Calculations on Hg4ZnTe5 (space group R3m) with r2SCAN + spin-orbit coupling (remark: The undoped crystal's own electrons and holes change the coefficient by 10 μV/K or more up to 10¹⁹ per cm³ at 300 K, up to 10¹⁹ at 600 K and up to 10²⁰ at 900 K, and the second set's often at heavier doping and lower temperature too. Those values, of which some even have their sign reversed, hang on the overlap, and on giving electrons and holes the same relaxation time. r2SCAN can close a real gap) yield an intrinsic electrical conductivity divided by the relaxation time at 300 K of 0.57 ×10¹⁸ per Ω m s, an intrinsic electrical conductivity divided by the relaxation time at 600 K of 1.5 ×10¹⁸ per Ω m s and an intrinsic electrical conductivity divided by the relaxation time at 900 K of 2.6 ×10¹⁸ per Ω m s. Calculations on Cs2MnRhS4 (space group C2/c) with r2SCAN+rVV10 yield a magnitude of e²qQ/h at the Mn site of 20.8 MHz, a highest zero-field quadrupole resonance frequency of the Mn nuclei of 6.11 MHz, an electric field gradient (EFG) Vzz at rhodium nuclei of -12.9 ×10²¹ V/m² and a Rh quadrupolar asymmetry parameter ηQ of 0.37. Calculations on Co3B (space group I-4) with r2SCAN yield a PDOS(EF) of cobalt 3d orbitals per eV per atom of Co of 0.84 and a PDOS(EF) of boron 2p orbitals per eV per atom of B of 0.16. With PBEsol, we obtain for Cd3Zn2Te5 (space group R3m) (remark: without LO-TO splitting) a highest-frequency Γ mode without LO–TO splitting of 186 1/cm. With r2SCAN, we obtain for a neutral vacant O site in normal spinel Al2MgO4 a net magnetic moment of the vacancy supercell relative to the pristine supercell of 0.00 μ_B. With r2SCAN, we obtain for a film of Hf0.7Ta0.3O2.15 on GaN (remark: a learned potential made the glass) an insulator density of 8.324 g/cm3 and an insulator ε∞ of 4.123. With r2SCAN+rVV10, we obtain for HfTiNi (space group Pnma) a volume per atom of 16.3 Å³/atom. Calculations on a Pt-on-Pd substitution in NiPdSr6 (space group P-31c) (sublattice concentration 1/4) with HISS (remark: doubtful: the moment doesn't fit the electron count, so bands are partly filled on this k-mesh) yield a computed energy gap between occupied and unoccupied states of 0.000 eV, a M_tot per cell of 1.5 μ_B and a maximum spin magnetic moment on a single atom of 0.168 μ_B. Calculations on Ir5Zn2GaB2 (space group P4/mbm) with r2SCAN yield a n(Ga 4p) per atom summed over filled states of 2.4, an occupied Ga 4p band center relative to the Fermi level of -4.60 eV, a n(B 2p) per atom summed over filled states of 2.6 and an occupied B 2p band center relative to the Fermi level of -5.55 eV. Calculations on VTa3Se8 (space group R-3m) with r2SCAN+rVV10 yield a stiffness matrix element C11 of 118 GPa, a stiffness matrix element C12 of 18.5 GPa, a stiffness matrix element C13 of 11.7 GPa, a stiffness matrix element C33 of 45.2 GPa, a stiffness matrix element C44 of 7.6 GPa and a stiffness matrix element C14 of 0.0 GPa. Calculations on Al5Ga4In3As12 (space group I-4) with r2SCAN yield a net spin moment of 0.00 μB/atom. Calculations on a sheet of InSiTe3 (space group C2/m) (1 layer) with MACE-MPA-0+D3(BJ) (machine-learned potential) yield a cleavage energy Ecl of 0.39 J m⁻². Calculations on Mo3Se4S2 (space group P3m1) with r2SCAN and r2SCAN+rVV10 (remark: signs depend on the cell's orientation) yield an electronic contribution to the Pockels coefficient r33 of 1.30 pm/V, an electronic contribution to the Pockels coefficient r51 of -0.18 pm/V, an electronic contribution to the Pockels coefficient r22 of 0.10 pm/V and an electronic contribution to the Pockels coefficient r13 of -0.07 pm/V. Calculations on Y8Te3Se3S (space group R-3m) with r2SCAN+rVV10 yield a product of resistivity and electron mean free path along the least favourable axis of 72.0 ×10⁻¹⁶ Ω m². Calculations on PbRb2Br3Cl (space group Immm) with r2SCAN+rVV10 yield an energy separation between the two highest valence bands of 1.22 eV. Calculations on Ni3Eu (space group R-3m) with PBEsol+U yield a computed energy band gap of 0.00 eV.